monoclinic ZnV₂O₆(101̄)/hexagonal Al₅C₃N(0001) junction
functional: r2SCAN+rVV10 with HSE06 band edges
valence band offset Ev(film) − Ev(substrate): -2.71 eV
conduction band offset Ec(film) − Ec(substrate): -1.42 eV

IrSn₄ in P4/nbm, (100) slab, 6.3 Å film
functional: r²SCAN
remark: doubtful
WF: 4.27 eV

SrBiFeSnO₆ in R3
functional: PBEsol
remark: not the ground state; doubtful: two programs disagree under PBEsol
effective mass of electrons: 2.83 m₀

Cu2CdSnS2Se2 in Fmm2
functional: HISS
atomic volume: 22.8 Å3/atom

CsRb2V3F12 in P-1
functional: r2SCAN+U
energy offset ΔE to the next same-spin valence band: 0.04 eV

Pnma SrY2O4(001) on P42/mnm MnF2(100)
functional: r2SCAN+rVV10
work of separation W_sep: 1.06 J m-2
closest atomic contact across the interface: 2.04 Å
interface dipole potential: -1.03 eV

Mn₃OF₈ in Cc
functional: r2SCAN+U shifted to the HSE06 gap
calculated absorption edge offset above Eg: 0.10 eV
direct absorption edge (α = 10 μm⁻¹): 2.67 eV
optical absorption coefficient for vertical transitions at a wavelength of 589 nm: 0.00 per μm
η_max of an ideal 0.5 μm thick solar cell (direct transitions only): 11.1 %

Zr₃Ru₄Al in R3̄m
functional: r²SCAN
bulk modulus B0: 200 GPa

HfSnMoTe₆ in P1
functional: r2SCAN+rVV10
atomic volume: 30.1 Å3/atom

Ca2B6O11 in P21/c, interstitial Ca, in the growth that favours it most
functional: r2SCAN with HSE06 band edges
defect formation energy at the valence band maximum (q = +2): -4.72 eV
defect formation energy at the valence band maximum (q = 0): 5.71 eV
defect formation energy at the valence band maximum (q = -1): 12.00 eV

Ga₄BSb₅ in Imm2
functional: PBEsol
remark: doubtful: the gap is so narrow that the bands may be crossed or inverted
calculated band-gap energy: 0.06 eV

Mo₂AuSe₄ in Fd3̄m
functional: PET-OMat-S (machine-learned potential)
remark: not the ground state
formation energy from the elements: -0.15 eV atom⁻¹

double perovskite NaCa₂IO₆, valence-band holes
functional: HSE06 + SOC
remark: The holes are so heavy that they may hop rather than move in bands, which the calculation assumes
S (900 K, doping 1e+18 cm⁻³): 871 μV/K
S (900 K, doping 1e+19 cm⁻³): 673 μV/K
S (900 K, doping 1e+20 cm⁻³): 475 μV/K
S (900 K, doping 1e+21 cm⁻³): 274 μV/K

K₂Mg(CO₃)₂ (dipotassium magnesium dicarbonate) in R3̄m, at 300 K
functional: r²SCAN
volumetric specific heat at constant volume: 2.30 MJ/(m³ K)

Ca₂Al₂Ge₃ in C2/m
functional: r²SCAN
ħω_p (intraband, unscreened): 2.39 eV
lowest unscreened intraband plasma energy over electric-field directions: 1.76 eV
lowest bulk plasmon energy: 14.18 eV
opaque-surface solar absorptance α_sol: 59 %
visible light transmittance of a 10 nm film: 30 %
hyperbolic spectral bandwidth Δ(ħω): 0.00 eV

PdAlSi in F4̄3m
functional: r²SCAN
elastic modulus c11: 170 GPa
elastic modulus c12: 127 GPa
elastic modulus c44: 44.9 GPa

Ga₂B₃P₅ in Imm2
functional: PBEsol
minimum optical phonon frequency ω_min at the Γ point (imaginary modes negative): 82.90 1/cm

tetragonal Mo₅Ge₃(110)/tetragonal TaAs(001) interface, coincidence cell 2
functional: r2SCAN+rVV10
closest atomic contact across the interface: 2.59 Å

C₆H₆F₄N₄O₈ in P2₁/c
functional: r2SCAN + SOC
r²SCAN energy gap with spin-orbit interaction: 4.38 eV

Y₃Au₂Zn₂Si₄ in Immm
functional: r²SCAN
calculated E_gap with SO coupling: 0.00 eV

MgHf₂Pt₂ in P4/mbm
functional: r²SCAN
ε2^inter(3 eV): 13
ε2^inter(5 eV): 8.2

CeFe4Al8 in I4/mmm
functional: r²SCAN
G: 82 GPa

SrGa₁.₅Al₂.₅O₇ in C2/c, chemically disordered alloy
functional: HSE06
calculated E_gap with SO coupling: 5.02 eV
calculated band-gap bowing: 0.35 eV

Zn₂TeSe in Cm, conduction electrons
functional: HSE06 + SOC
maximum PF/τ at 600 K with a Seebeck coefficient of at least 100 μV/K in magnitude: 3.9 ×10¹⁰ W/(m K² s)
maximum PF/τ at 900 K with a Seebeck coefficient of at least 100 μV/K in magnitude: 7.6 ×10¹⁰ W/(m K² s)